DFT results

FeRhIrPt (Pmmm, orthorhombic)
functional: r²SCAN
log moment slope with log volume: 0.47
hydrostatic bulk modulus: 268 GPa

CaMg4Rh (Pmma, orthorhombic), Cd dopant on a Mg site (6-fold site), 1 of 16 replaced
functional: r²SCAN
substitution energy: -0.1 eV

non-crystalline Si26.6Mg15O38.5N19.8
functional: r2SCAN with HSE06's shift
remark: a learned potential made the glass
calculated Tauc gap: 5.351 eV
refractive index at 633 nm: 1.726

InB3Sb2As2 (Cm, monoclinic)
functional: LDA
energy of formation: 0.4 eV per atom

Rb2AmCl6 (I4/m, tetragonal)
functional: r2SCAN+rVV10
net moment: 0.0 μB per atom

Nb3Te (Pm-3n, cubic)
functional: PBEsol + spin-orbit coupling
superconducting temperature at other mu star (0.10): 4.4 K
superconducting temperature at other mu star (0.16): 1.8 K

Co3Pd5 (P4/mmm), +3% biaxial strain in the (001) plane
functional: r²SCAN
density of states within about 0.2 eV of the Fermi level: 0.817 states/eV per atom
spin polarisation near the Fermi level: -69.34 %
largest spin moment on one atom: 2.259 μB
orbital moment of the most magnetic element: 0.107 μB
energy relative to the unstrained cell: 14.33 meV/atom
mean in-plane stress, positive in tension: 4.742 GPa

Mo4IrCoSi2 (P-4m2)
functional: GGA-PBEsol
elastic constant C13: 222.0 GPa
elastic constant C33: 338.9 GPa
elastic constant C44: 60.45 GPa
largest spin moment on one atom: 0.889 μB
Poisson's ratio (Hill average): 0.389
longitudinal speed of sound in a polycrystal: 5.741 km/s

Sr4PtZn3 (Pmm2)
functional: r²SCAN
interband ε2 (3 eV): 4.3
interband ε2 (5 eV): 3.2

Zr5TaN6 (C2/m, monoclinic)
functional: r²SCAN
absorption of a small sphere in water (400 to 700 nm): 61 μm²/μm³
absorption of a small sphere in water (700 to 1350 nm): 0.58 μm²/μm³

U2PtC2 (I4/mmm, tetragonal)
functional: r²SCAN
remark: metallic, and in good metals electrons carry most of the heat
bulk over shear modulus: 2.29
longitudinal sound speed: 4.15 km/s
transverse sound speed: 2.18 km/s
mean sound speed: 2.44 km/s
Debye temperature: 289 K
minimum lattice thermal conductivity: 0.75 W/(m K)

Ba2TaWO6 (Fm-3m, cubic), for T = 600 K
functional: r2SCAN+U
median free path (heat carriers): 10 nm
median speed (heat carriers): 2.8 km/s
median lifetime (heat carriers): 4.1 ps

Ag2PdF7 (C2/c, monoclinic)
functional: r2SCAN + spin-orbit coupling
spin magnetisation: 0.08 T

Ge2MoO6 (C2/c, monoclinic)
functional: r2SCAN+U
other spins edge below the valence band top: 1.65 eV
other spins edge above the conduction band bottom: 0.99 eV

CaNi2Zn9 (P6/mmm, hexagonal)
functional: r²SCAN
states at the Fermi level per eV per atom of its element (Ca 3d): 0.51
states at the Fermi level per eV per atom of its element (Ni 3d): 0.64
states at the Fermi level per eV per atom of its element (Zn 3d): 0.008

ScTaGa (P4/nmm, tetragonal)
functional: r²SCAN
states at Fermi level with spin-orbit coupling: 0.35 per eV per atom

HfMnNi6 (P4/mmm)
functional: r²SCAN
colour CIELAB (L*): 82
colour CIELAB (a*): -2
colour CIELAB (b*): 2
colour CIELAB (C*): 3

AgIn3As2S2 (P-4m2, tetragonal)
functional: r2SCAN+rVV10
percent change of axes for 1 percent of volume (a): 0.29
percent change of axes for 1 percent of volume (c): 0.41

ZrSnSe2S2 (P-4, tetragonal)
functional: GLLB-SC
mean electron mass: 0.64 electron masses

GeAs2S4 (R-3m, rhombohedral)
functional: HSE06+D3
volume: 19 Å³ per atom

Hf2Au6In (C2/m, monoclinic)
functional: r²SCAN
colour CIELAB (L*): 78
colour CIELAB (a*): 1
colour CIELAB (b*): 2
colour CIELAB (C*): 2

Ta2W2O11 (C2, monoclinic)
functional: r2SCAN+rVV10
volume: 15 Å³ per atom

CaMnBi2 (P4/nmm), Mn 2p core level, reference: ferromagnetic MnP, in space group 62
functional: r²SCAN
binding energy from the Fermi level: 639.22 eV
binding energy shift: 0.52 eV
initial state part of the shift: 0.16 eV
screening part of the shift: 0.35 eV

BaZnOTe (P63mc, hexagonal)
functional: r2SCAN+rVV10
mean Bader charge (Ba): 1.50 e
mean Bader charge (Zn): 0.78 e
mean Bader charge (O): -1.37 e
mean Bader charge (Te): -0.90 e